Q: What does r2SCAN+rVV10 give for Ga2S3 in R3m, rhombohedral?
A: The cell volume (hexagonal axes, Z = 3) is 300.3 Å³.

Q: What does r2SCAN give for Ca2MgPd2 in Immm, orthorhombic?
A: The cell volume V is 227.0 Å³, the number of formula units Z is 2 and the volume per atom is 22.70 Å³.

Task: estimate the r2SCAN+rVV10 result for MgSeO3 in P-1, triclinic.
Answer: unit-cell volume 117.7 Å³ and number of formula units Z 2

Q: What does r2SCAN give for TaMoN in P4/nmm, tetragonal?
A: The conventional cell volume is 73.98 Å³, the number of atoms in the cell is 6 and the volume per atom is 12.33 Å³.

Q: What does optPBE-vdW give for Ti2Ir5Rh in I4/mmm, tetragonal?
A: The unit cell volume (16 atoms) is 234.5 Å³.

Task: estimate the r2SCAN result for V3Mo in Fm-3m, cubic.
Answer: conventional cell volume (16 atoms) 220.6 Å³

Q: What does WC give for Fe2Ni in I4/mmm, tetragonal?
A: The volume of the unit cell is 65.98 Å³ and the number of atoms in the cell is 6.

Q: What does PET-OMat-S (machine-learned potential) give for GaBNAs in P3m1?
A: The unit cell volume (4 atoms) is 52.69 Å³ and the volume per atom is 13.17 Å³.

Task: estimate the PBEsol result for LiCaBi in Pnma.
Answer: unit cell volume 302.9 Å³ and number of formula units Z 4

Task: estimate the rigid-ion Morse (force field) result for anatase-type ZrO2.
Answer: conventional cell volume 171.0 Å³ and number of formula units Z 4

Q: What does SevenNet-l3i5 (machine-learned potential) give for Ti3Ga5 in Pmmm, orthorhombic?
A: The volume of the conventional unit cell (8 atoms) is 126.9 Å³ and the volume per atom is 15.86 Å³.

Task: estimate the HSE06 result for LiLuO2 in C2/c, monoclinic.
Answer: conventional cell volume (32 atoms) 383.0 Å³